formula & symmetry & method & remark & result \\
\hline
CsAgO & Cmcm & DFT (PBEsol) & - & unit cell volume (Z = 4) 349.9 Å³ \\
WRuB$_{4}$ & P$\bar{6}$m2 & DFT (r2SCAN) & - & unit cell volume (Z = 1) 55.14 Å³ \\
Co2NiCuAl4 & P4mm & MACE-MPA-0 (machine-learned potential) & - & volume of the conventional unit cell 96.21 Å³; number of formula units Z 1 \\
Co$_{2}$PdS$_{4}$ & Imma & DFT (PBEsol) & - & volume of the unit cell (28 atoms) 415.0 Å³ \\
potassium fluoride & P6$_{3}$/mmc & r2SCAN+rVV10 & - & unit cell volume (Z = 4) 146.8 Å³; volume per atom 18.35 Å³ \\
Sr$_{2}$NdRuO$_{6}$ & Fm$\bar{3}$m & DFT (r2SCAN) & doubtful & conventional cell volume 581.7 Å³; number of formula units Z 4; volume per atom 14.54 Å³ \\
ordered Sc$_{0.25}$Ga$_{0.5}$Al$_{0.25}$N & Cmmm & DFT (PBEsol) & - & cell volume (16 atoms) 153.6 Å³ \\
MgTaVO$_{6}$ & Amm2 & MACE-MPA-0+D3(BJ) (machine-learned potential) & - & conventional cell volume 291.8 Å³; number of atoms in the cell 18 \\
ordered Hg$_{0.5}$Cd$_{0.5}$O & R$\bar{3}$m & hybrid DFT (HSE06) & - & volume of the conventional unit cell (hexagonal axes, 12 atoms) 199.6 Å³ \\
ordered Hf$_{0.5}$Ti$_{0.5}$N & P4/mmm & DFT (LDA) & - & conventional cell volume 40.99 Å³; number of atoms in the cell 4 \\
rock-salt SrTe & Fm-3m & hybrid DFT (HSE06) & - & volume of the conventional unit cell (Z = 4) 300.6 Å³; volume per atom 37.58 Å³ \\
zinc hexafluorostannate & Fm$\bar{3}$m & r2SCAN+rVV10 & - & unit-cell volume (32 atoms) 498.6 Å³ \\
zincblende cadmium(II) telluride & - & DFT (r2SCAN) & - & unit-cell volume 282.0 Å³; number of atoms in the cell 8 \\
MgReS$_{4}$ & Cmmm & DFT (PBEsol) & - & unit cell volume (12 atoms) 236.4 Å³ \\
tantalum(IV) oxide & Pbca & DFT (PBE) & - & unit-cell volume 262.0 Å³; number of formula units Z 8 \\
CaAl$_{2}$Te$_{4}$ & I422 & hybrid DFT (HSE06) & - & volume of the conventional unit cell 443.2 Å³; number of atoms in the cell 14; volume per atom 31.66 Å³ \\
H$_{8}$Zn$_{3}$P$_{2}$O$_{12}$ & P2$_{1}$/c & PBEsol+U & - & unit cell volume (50 atoms) 418.7 Å³ \\
TiNb$_{3}$S$_{6}$ & P6$_{3}$22 & DFT (r2SCAN) & - & conventional cell volume 364.2 Å³; number of atoms in the cell 20; volume per atom 18.21 Å³ \\
V$_{12}$Co$_{8}$In$_{3}$C$_{6}$ & Fm$\bar{3}$m & DFT (PBE) & - & unit cell volume 1293 Å³; number of formula units Z 4 \\
Cu$_{2}$CdSnTe$_{4}$ & I$\bar{4}$2m & DFT (PBEsol) & - & unit cell volume (Z = 2) 472.0 Å³ \\
ordered Cs$_{0.25}$Rb$_{0.25}$K$_{0.5}$SrBi & I4mm & DFT (r2SCAN) & - & volume of the conventional unit cell (24 atoms) 1148 Å³ \\
antifluorite dirubidium telluride & Fm$\bar{3}$m & DFT (r2SCAN) & - & volume of the unit cell 625.7 Å³; number of atoms in the cell 12 \\
Ag$_{16}$Zn$_{15}$MnF$_{48}$ & I4/mmm & DFT (r2SCAN) & - & unit cell volume 2032 Å³; number of formula units Z 2 \\
CdO & F-43m & r2SCAN+D4 & - & cell volume V (8 atoms) 131.1 Å³ \\
wurtzite beryllium monoxide & P6$_{3}$mc & PBE+D3 & - & conventional cell volume 27.40 Å³; number of atoms in the cell 4; volume per atom 6.850 Å³ \\
CsLiTe & P$\bar{6}$m2 & DFT (PBEsol) & - & unit cell volume (3 atoms) 108.3 Å³; volume per atom 36.12 Å³ \\
BaZnBO$_{3}$F & P$\bar{6}$ & DFT (PBEsol) & - & unit-cell volume (Z = 1) 93.91 Å³ \\
CsSr$_{3}$GeCl$_{3}$ & Pm$\bar{3}$m & DFT (r2SCAN) & - & cell volume V (Z = 1) 264.8 Å³ \\
t-zirconium oxide & - & revPBE & - & unit cell volume (6 atoms) 70.79 Å³ \\
Ti3PtPd2Ge3 & Amm2 & MACE-MPA-0 (machine-learned potential) & - & cell volume V 284.5 Å³; number of formula units Z 2 \\
hcp Al & P63/mmc & DFT (PBE) & - & cell volume 33.26 Å³; number of atoms in the cell 2; volume per atom 16.63 Å³ \\
ordered Ga$_{0.5}$Al$_{0.5}$P$_{0.5}$As$_{0.5}$ & Pmm2 & DFT (PBEsol) & - & unit-cell volume 258.1 Å³; number of atoms in the cell 12; volume per atom 21.51 Å³ \\